{"compound": "HfIr", "space_group": "Cmcm", "method": "DFT (r2SCAN)", "avg. Bader vol. (Hf) [Å^3]": 12.5, "avg. Bader vol. (Ir) [Å^3]": 23.2}
{"compound": "monoclinic In1 Mn1 Sc1 Te3", "space_group": "#11", "method": "r2SCAN+rVV10", "avg. Bader vol. (Mn) [Å^3]": 15.0, "avg. Bader vol. (Sc) [Å^3]": 12.1, "avg. Bader vol. (In) [Å^3]": 29.7, "avg. Bader vol. (Te) [Å^3]": 41.8}
{"compound": "rhombohedral Nb1 Sn2 Ta4", "space_group": "#166", "method": "DFT (r2SCAN)", "avg. Bader vol. (Ta) [Å^3]": 17.9, "avg. Bader vol. (Nb) [Å^3]": 16.9, "avg. Bader vol. (Sn) [Å^3]": 21.6}
{"compound": "monoclinic Ga1 O4 V1 Zn1", "space_group": "#12", "method": "r2SCAN+U", "avg. Bader vol. (Zn) [Å^3]": 10.8, "avg. Bader vol. (Ga) [Å^3]": 6.9, "avg. Bader vol. (V) [Å^3]": 7.8, "avg. Bader vol. (O) [Å^3]": 12.0}
{"compound": "monoclinic Ag2 F6 Na1 Y1", "space_group": "#12", "method": "DFT (r2SCAN)", "avg. Bader vol. (Na) [Å^3]": 7.7, "avg. Bader vol. (Ag) [Å^3]": 20.7, "avg. Bader vol. (Y) [Å^3]": 12.1, "avg. Bader vol. (F) [Å^3]": 14.7}
{"compound": "rhombohedral Al1 Ca2 Pd1", "space_group": "#160", "method": "r2SCAN+rVV10", "avg. Bader vol. (Ca) [Å^3]": 25.6, "avg. Bader vol. (Pd) [Å^3]": 43.6, "avg. Bader vol. (Al) [Å^3]": 22.3}
{"compound": "monoclinic Br6 Gd1 Tl3", "space_group": "#5", "method": "r2SCAN+rVV10", "avg. Bader vol. (Tl) [Å^3]": 32.8, "avg. Bader vol. (Gd) [Å^3]": 17.1, "avg. Bader vol. (Br) [Å^3]": 40.4}
{"compound": "cubic Al1 K8 Sb4", "space_group": "#227", "method": "r2SCAN+rVV10", "avg. Bader vol. (K) [Å^3]": 25.2, "avg. Bader vol. (Al) [Å^3]": 12.8, "avg. Bader vol. (Sb) [Å^3]": 65.5}
{"compound": "MgCd2(PO4)2", "space_group": "P-1", "method": "DFT (r2SCAN)", "avg. Bader vol. (Mg) [Å^3]": 5.5, "avg. Bader vol. (Cd) [Å^3]": 15.4, "avg. Bader vol. (P) [Å^3]": 2.7, "avg. Bader vol. (O) [Å^3]": 15.1}
{"compound": "trigonal Cs2 Nb6 O18 Ti1", "space_group": "#164", "method": "DFT (r2SCAN)", "avg. Bader vol. (Cs) [Å^3]": 38.3, "avg. Bader vol. (Ti) [Å^3]": 6.8, "avg. Bader vol. (Nb) [Å^3]": 9.3, "avg. Bader vol. (O) [Å^3]": 14.8}
{"compound": "double perovskite Cs₂NaCeCl₆", "method": "r2SCAN+U", "avg. Bader vol. (Cs) [Å^3]": 41.2, "avg. Bader vol. (Na) [Å^3]": 8.8, "avg. Bader vol. (Ce) [Å^3]": 19.5, "avg. Bader vol. (Cl) [Å^3]": 36.1}
{"compound": "monoclinic In1 O6 V2", "space_group": "#5", "method": "r2SCAN+U", "avg. Bader vol. (In) [Å^3]": 11.6, "avg. Bader vol. (V) [Å^3]": 6.4, "avg. Bader vol. (O) [Å^3]": 12.1}